C15 LaRu₂ | vdW-DF3-opt2 | magnetic moment per formula unit 0.00 μB
NaMnAs in P4/nmm | r2SCAN | magnetic moment per formula unit 0.00 μB
MoOsB in Pnma | PBE | magnetic moment per formula unit 0.00 μB
diaspore-type GaO(OH) | r2SCAN | magnetic moment per formula unit 0.00 μB
CaCo₃CuB in P6/mmm | PBEsol (remark: another spin order may be lower) | magnetic moment per formula unit 2.45 μB
trippkeite (CuAs₂O₄) | r²SCANh | magnetic moment per formula unit 1.00 μB
NiPdAl₂Si₂ in P4̄m2 | r2SCAN | magnetic moment per formula unit 0.00 μB
Cs2Al5F17 in Cmmm | r²SCAN+rVV10 | magnetic moment per formula unit 0.00 μB
Ag2SnSeS2 in Cmc21 | HSE06 | magnetic moment per formula unit 0.00 μB
GeIrSe in P2₁ | r²SCAN+rVV10 | magnetic moment per formula unit 0.00 μB
Ta₄FeGa in P4/mcc | r2SCAN | magnetic moment per formula unit 0.00 μB
NaAlO₂ in Pbca | r2SCAN | magnetic moment per formula unit 0.00 μB